When the (110) face of tetragonal lithium metaborate is calculated with r2SCAN meta-GGA, the surface ionisation energy is 6.8 eV.